Computed values

## ReH6Cl12 in P-1
r2SCAN+rVV10 results
atomic volume: 20.8 Å³ per atom

## Nb3W5 in P4/mmm, no spin
r2SCAN results
atomic volume: 16.6 Å³ per atom

## TiSiO4 in P21/c
MACE-MPA-0 (machine-learned potential) results
atomic volume: 9.2 Å³ per atom

## cubic LiNbFeSn in F-43m
PET-OMat-S (machine-learned potential) results
atomic volume: 14.6 Å³ per atom

## hexagonal MoRu₂Ni in P-6m2, at 1.5 gigapascals
r2SCAN+rVV10 results
atomic volume: 13.2 Å³ per atom

## rhombohedral Ba₃La₃MgTe₈ in R-3m
r2SCAN+rVV10 results
atomic volume: 39.4 Å³ per atom

## Ag2CdSiO4 in I-4
HSE06 results
atomic volume: 13.5 Å³ per atom

## La2RuTiO6 in P4/mmm
TPSS results
atomic volume: 12.4 Å³ per atom